Computed values

| Crystal | Symmetry | Theory | Remark | Result |
|---|---|---|---|---|
| tetragonal Y₃Co₄B₄C₃ | No. 139 | r²SCAN | - | magnetic moment 0.00 μB per formula unit |
| monoclinic Cu₂CoScO₅ | No. 12 | r2SCAN+U | - | net magnetic moment 0.00 μB per formula unit |
| Ru2TaIn | Fm-3m | r2SCAN+rVV10 | - | total magnetic moment per formula unit 0.00 μB |
| orthorhombic Sc₂CuIn₃ | No. 25 | r²SCAN | - | total magnetic moment per formula unit 0.10 μB |
| orthorhombic Dy₄NiRh₃ | No. 47 | r²SCAN | 4f moments left out | total spin moment per formula unit 0.00 μB |
| tetragonal Li₄La₃Cu | No. 123 | r²SCAN | - | magnetic moment 0.00 μB/formula unit |
| tetragonal Ag₈Se | No. 139 | r²SCAN | - | total magnetic moment per formula unit 0.00 μB |
| orthorhombic In₂AlN₃ | No. 36 | r2SCANh | - | magnetic moment per formula unit 0.00 μB |